DFT results

warwickite-type MgGaO(BO3) by r2SCAN -> heat capacity Cv at 50 K 7.7 J/(mol K), heat capacity Cv at 100 K 35.0 J/(mol K), heat capacity Cv at 200 K 84.0 J/(mol K), heat capacity Cv at 298 K 113.4 J/(mol K), heat capacity Cv at 600 K 150.5 J/(mol K), heat capacity Cv at 1000 K 164.5 J/(mol K)
La3Cu4P4O2 (I4/mmm, No. 139) by r2SCAN -> heat capacity Cv at 50 K 90 J/(mol K), heat capacity Cv at 100 K 182 J/(mol K), heat capacity Cv at 200 K 265 J/(mol K), heat capacity Cv at 298 K 294 J/(mol K), heat capacity Cv at 600 K 316 J/(mol K), heat capacity Cv at 1000 K 321 J/(mol K)
β-YAl3 (R-3m, No. 166) by r2SCAN -> heat capacity Cv at 50 K 14.0 J/(mol K), heat capacity Cv at 100 K 48.0 J/(mol K), heat capacity Cv at 200 K 80.4 J/(mol K), heat capacity Cv at 298 K 90.4 J/(mol K), heat capacity Cv at 600 K 97.2 J/(mol K), heat capacity Cv at 1000 K 98.8 J/(mol K)
K3GaO3 (C2/m) by r2SCAN -> heat capacity Cv at 50 K 42.0 J/(mol K), heat capacity Cv at 100 K 90.3 J/(mol K), heat capacity Cv at 200 K 133.0 J/(mol K), heat capacity Cv at 298 K 150.5 J/(mol K), heat capacity Cv at 600 K 167.3 J/(mol K), heat capacity Cv at 1000 K 172.2 J/(mol K)
IrWO6 (P21/c, No. 14) by r2SCAN -> heat capacity Cv at 50 K 20.0 J/(mol K), heat capacity Cv at 100 K 56.8 J/(mol K), heat capacity Cv at 200 K 114.4 J/(mol K), heat capacity Cv at 298 K 146.4 J/(mol K), heat capacity Cv at 600 K 181.6 J/(mol K), heat capacity Cv at 1000 K 192.8 J/(mol K)
N2O4 (P21/c) by r²SCAN+rVV10 -> heat capacity Cv at 50 K 32.4 J/(mol K), heat capacity Cv at 100 K 55.2 J/(mol K), heat capacity Cv at 200 K 78.0 J/(mol K), heat capacity Cv at 298 K 93.0 J/(mol K), heat capacity Cv at 600 K 119.4 J/(mol K), heat capacity Cv at 1000 K 135.0 J/(mol K)
Mg3HgS4 (P-43m, No. 215) by r2SCAN -> heat capacity Cv at 50 K 47.2 J/(mol K), heat capacity Cv at 100 K 96.8 J/(mol K), heat capacity Cv at 200 K 156.8 J/(mol K), heat capacity Cv at 298 K 177.6 J/(mol K), heat capacity Cv at 600 K 193.6 J/(mol K), heat capacity Cv at 1000 K 197.6 J/(mol K)
Ca3Co(CN)3 (P63/m, No. 176) by r2SCAN -> heat capacity Cv at 50 K 35 J/(mol K), heat capacity Cv at 100 K 89 J/(mol K), heat capacity Cv at 200 K 149 J/(mol K), heat capacity Cv at 298 K 180 J/(mol K), heat capacity Cv at 600 K 218 J/(mol K), heat capacity Cv at 1000 K 235 J/(mol K)
ZnInGaSe3S (P1, No. 1) by r²SCAN+rVV10 -> heat capacity Cv at 50 K 57.4 J/(mol K), heat capacity Cv at 100 K 110.6 J/(mol K), heat capacity Cv at 200 K 151.9 J/(mol K), heat capacity Cv at 298 K 163.1 J/(mol K), heat capacity Cv at 600 K 171.5 J/(mol K), heat capacity Cv at 1000 K 173.6 J/(mol K)
Sr6HoSc(BO3)6 (R-3) by r2SCAN -> heat capacity Cv at 50 K 106 J/(mol K), heat capacity Cv at 100 K 266 J/(mol K), heat capacity Cv at 200 K 445 J/(mol K), heat capacity Cv at 298 K 544 J/(mol K), heat capacity Cv at 600 K 691 J/(mol K), heat capacity Cv at 1000 K 752 J/(mol K)
La7GdO12 (I212121, No. 24) by r2SCAN -> heat capacity Cv at 50 K 84 J/(mol K), heat capacity Cv at 100 K 216 J/(mol K), heat capacity Cv at 200 K 370 J/(mol K), heat capacity Cv at 298 K 430 J/(mol K), heat capacity Cv at 600 K 480 J/(mol K), heat capacity Cv at 1000 K 492 J/(mol K)
Ag2ZnSnTeS3 (Cm, No. 8) by r²SCAN+rVV10 -> heat capacity Cv at 50 K 79.2 J/(mol K), heat capacity Cv at 100 K 130.4 J/(mol K), heat capacity Cv at 200 K 173.6 J/(mol K), heat capacity Cv at 298 K 186.4 J/(mol K), heat capacity Cv at 600 K 196.0 J/(mol K), heat capacity Cv at 1000 K 198.4 J/(mol K)
Ni3(PO4)2·8H2O (C2/m, No. 12) by r²SCAN+U+rVV10 -> heat capacity Cv at 50 K 44 J/(mol K), heat capacity Cv at 100 K 163 J/(mol K), heat capacity Cv at 200 K 340 J/(mol K), heat capacity Cv at 298 K 459 J/(mol K), heat capacity Cv at 600 K 648 J/(mol K), heat capacity Cv at 1000 K 751 J/(mol K)
SrAuScS3 (P21/m, No. 11) by r2SCAN -> heat capacity Cv at 50 K 40.2 J/(mol K), heat capacity Cv at 100 K 88.2 J/(mol K), heat capacity Cv at 200 K 127.8 J/(mol K), heat capacity Cv at 298 K 139.2 J/(mol K), heat capacity Cv at 600 K 147.0 J/(mol K), heat capacity Cv at 1000 K 148.8 J/(mol K)
BaSr2S3 (P-3m1, No. 164) by r²SCAN+rVV10 -> heat capacity Cv at 50 K 47.4 J/(mol K), heat capacity Cv at 100 K 100.8 J/(mol K), heat capacity Cv at 200 K 133.8 J/(mol K), heat capacity Cv at 298 K 142.2 J/(mol K), heat capacity Cv at 600 K 147.6 J/(mol K), heat capacity Cv at 1000 K 148.8 J/(mol K)
AgPtO2 (P2/m, No. 10) by r2SCAN -> heat capacity Cv at 50 K 24.8 J/(mol K), heat capacity Cv at 100 K 41.6 J/(mol K), heat capacity Cv at 200 K 64.4 J/(mol K), heat capacity Cv at 298 K 78.4 J/(mol K), heat capacity Cv at 600 K 93.2 J/(mol K), heat capacity Cv at 1000 K 97.2 J/(mol K)